With r2SCAN+rVV10, we obtain for CdCl6 (P-1) a hole mass (at 16° from [11−1]) of 2.7 m_e, a hole mass (at 10° from [1−1−1]) of 4.9 m_e and a hole mass (at 27° from [101]) of 16 m_e.
Calculations on Cs2CdBr4 (Pnma) with r2SCAN+rVV10 yield a hole mass (along b) of 0.50 m_e, a hole mass (along c) of 12 m_e and a hole mass (along a) of 14 m_e.
Calculations on KZnInP2 (C2/m) with r2SCAN+rVV10 yield a hole mass (along b) of 0.23 m_e, a hole mass (along a) of 2.5 m_e and a hole mass (normal to the ab plane) of 24 m_e.
With DFT (r2SCAN), we obtain for Li3GaRh2O6 (C2/m) a hole mass (at 4° from a) of 3.0 m_e, a hole mass (along b) of 3.9 m_e and a hole mass (at 4° from the normal to the ab plane) of 18 m_e.
With r2SCAN+rVV10, we obtain for Fr2NaGaP2 (Ibam) a hole mass (along a) of 0.94 m_e, a hole mass (along c) of 1.2 m_e and a hole mass (along b) of 5.8 m_e.
Calculations on Na5YW4O16 (I4_1/a) with DFT (r2SCAN) yield a hole mass (in the ab plane) of 14 m_e and a hole mass (along c) of 12 m_e.
With DFT (r2SCAN), we obtain for Rb2Co2RhS4 (Fmmm) a hole mass (along b) of 1.8 m_e, a hole mass (along a) of 5.1 m_e and a hole mass (along c) of 22 m_e.
Calculations on PbCd2F6 (C2/m) with DFT (r2SCAN) yield a hole mass (along b) of 1.1 m_e and a hole mass (along c) of 1.5 m_e.